fcc Au | SCAN | unit cell volume (4 atoms): 68.52 Å³
monoclinic IrZnLa2O6 (space group P21/c) | r2SCAN | unit cell volume (20 atoms): 252.0 Å³